DFT results

When Li$_{2}$SiS$_{3}$ in Cmc2$_{1}$, No. 36 (ion: Li, by: vacancy, directions: 1) is calculated with r²SCAN (on a learned potential's structures, which DFT didn't relax again where its forces were small, with any size correction from that potential's own relaxations), the Li vacancy migration barrier is 0.22 eV.